Compound, Space group, Case, Method, Work function [eV]
ScTaN2, P63/mmc, "(0001) surface, ending in half a plane of Sc over N", r2SCAN, 3.47
CaZn5, P6/mmm, "(10-11) surface, ending in half a plane of Zn over Zn and CaZn2", r2SCAN, 4.13